Calculated properties

Crystal & Space group & System & Theory & Result \\
\hline
cesium hexachlorogermanate (Cs$_2$GeCl$_6$) & Fm$\bar{3}$m & - & PBEsol & Poisson's ratio (Hill) 0.272; longitudinal wave velocity of the polycrystalline aggregate 2.411 km s⁻¹; polycrystalline shear wave velocity 1.349 km s⁻¹; θ$_D$ from the mean sound velocity 144.6 K \\
Al$_2$CuRu & P4/mmm & (110)-oriented surface, film 8.7 angstroms in thickness & PBE & N(E) within ~0.2 eV of E$_F$ 0.442 states/eV per atom \\
TaSnCsS$_5$ & P1 & - & r2SCAN+rVV10 & crystallographic density D$_x$ 4.46 g/cm³; E$_{hull}$ (compound itself excluded from the hull) 41 meV atom⁻¹; crystal binding energy relative to isolated atoms 4.51 eV atom⁻¹ \\
TiCuAg & P3m1 & - & PBEsol & minimum optical phonon frequency ω$_{min}$ at the Γ point (imaginary modes negative) 75.09 cm⁻¹; ab-plane electron-phonon resistivity at 300 K 36.13 μΩ·cm; ρ$_c$ (phonon-limited, 300 K) 82.74 μΩ·cm; electron-phonon coupling constant λ 1.158; electronic MFP λ$_e$ (T = 300 K) 2.868 nm \\